First-principles data

With DFT-r2SCAN, we obtain for YAlGe in P-6m2, #187 a conventional cell volume of 62.04 Å³ and a number of formula units Z of 1.

Calculations on Mg3Pd4In2 in P-3m1, #164 with MACE-MPA-0 (machine-learned potential) yield a volume of the conventional unit cell of 157.4 Å³, a number of atoms in the cell of 9 and a volume per atom of 17.49 Å³.

With DFT-PBE, we obtain for CuCd2GaTe4 in Cm, #8 a cell volume of 512.0 Å³, a number of formula units Z of 2 and a volume per atom of 32.00 Å³.

Calculations on As3PO2S4 in P21/m, #11 with r²SCAN+D4 yield a unit cell volume of 457.8 Å³ and a number of atoms in the cell of 20.